Q: What does r2SCAN meta-GGA give for monoclinic Na3 Ni2 O5 in No. 12?
A: The unit-cell volume (Z = 4) is 401.2 Å³.

Task: estimate the DFT (PBEsol) result for rhombohedral Fe3 Si2 in No. 166.
Answer: unit-cell volume (hexagonal axes, 30 atoms) 362.7 Å³

Q: What does r2SCAN+rVV10 give for AgBiTeBr2 in Cmcm?
A: The unit-cell volume is 584.8 Å³ and the number of formula units Z is 4.

Q: What does SevenNet-0 (machine-learned potential) give for tetragonal Ag1 F4 Sc1 in No. 123?
A: The unit-cell volume (6 atoms) is 79.22 Å³.